DFT results

PBE predicts that Ca3HfCAs2 (P-6m2, No. 187) has a cell volume V of 170.2 Å³ and a number of formula units Z of 1.
PBEsol gives InScN2 (P-4m2) a cell volume V of 59.03 Å³ and a number of formula units Z of 1.
MACE-MPA-0 (machine-learned potential) gives Hf2N2O (C2/c, No. 15) a cell volume V (20 atoms) of 251.9 Å³ and a volume per atom of 12.59 Å³.
GFN1-xTB (tight binding) predicts that In2GaAlN4 (Pm, No. 6) has a cell volume V (8 atoms) of 117.6 Å³ and a volume per atom of 14.71 Å³.
r2SCAN+rVV10 gives IrN2O7 (P21) a cell volume V (Z = 4) of 445.2 Å³ and a volume per atom of 11.13 Å³.
r2SCAN gives BaAu2Ga2 (I4/mmm, No. 139) a cell volume V (10 atoms) of 232.1 Å³ and a volume per atom of 23.21 Å³.
MACE-MPA-0 (machine-learned potential) gives La4CoNi3O10 (P-1, No. 2) a cell volume V of 241.3 Å³, a number of formula units Z of 1 and a volume per atom of 13.41 Å³.
AM05 predicts that Cu2Ga2SeSTe2 (C2, No. 5) has a cell volume V of 373.7 Å³ and a number of formula units Z of 2.
SevenNet-0 (machine-learned potential) gives Ba2Pd6AlSb (R-3m) a cell volume V (hexagonal axes) of 719.0 Å³ and a number of atoms in the cell of 30.
r2SCAN gives W2Mo (Cmmm, No. 65) a cell volume V (Z = 4) of 189.8 Å³ and a volume per atom of 15.82 Å³.
r2SCAN+rVV10 predicts that trilayer nickelate La-438 has a cell volume V (Z = 2) of 404.7 Å³ and a volume per atom of 13.49 Å³.
r2SCAN gives Li8CeO6 (R-3, No. 148) a cell volume V (hexagonal axes) of 434.2 Å³ and a number of atoms in the cell of 45.